With LDA, we obtain for Cu3Zn (P4/mmm) a cell volume V (Z = 1) of 45.62 Å³. With r2SCAN, we obtain for vaterite LuBO₃ (C2/c) a unit cell volume (Z = 12) of 630.6 Å³. With r2SCAN+rVV10, we obtain for Zr₃NbSe₈ (R-3m) a cell volume (hexagonal axes) of 911.5 Å³, a number of formula units Z of 3 and a volume per atom of 25.32 Å³. Calculations on EuHgSn (P6₃mc) with r2SCAN yield a unit cell volume (6 atoms) of 165.9 Å³. Calculations on Sr₃Hg₁₁Te₂ (R-3m) with r2SCAN+rVV10 yield a cell volume (hexagonal axes) of 1348 Å³ and a number of formula units Z of 3. With r2SCAN, we obtain for In₃GaAl₂As₆ (P-4m2) a cell volume (12 atoms) of 306.0 Å³. Calculations on Ga₂Ir (P4/mmm) with SevenNet-l3i5 (machine-learned potential) yield a unit-cell volume (3 atoms) of 52.89 Å³. Calculations on LuTaO4 (P-4m2) with PET-OMat-S (machine-learned potential) yield a volume of the conventional unit cell (Z = 1) of 67.50 Å³. Calculations on Zn5Se4Te (Immm) with PBEsol yield a volume of the conventional unit cell of 384.7 Å³, a number of atoms in the cell of 20 and a volume per atom of 19.23 Å³. Calculations on beta-BaZrF₆ with r2SCAN yield a unit cell volume of 479.7 Å³ and a number of atoms in the cell of 32. With SevenNet-0 (machine-learned potential), we obtain for CaMg₂Ag₄ (I4/mmm) a conventional cell volume of 294.9 Å³ and a number of atoms in the cell of 14. With WC, we obtain for Heusler VFe₂Si a unit cell volume of 174.3 Å³, a number of formula units Z of 4 and a volume per atom of 10.89 Å³.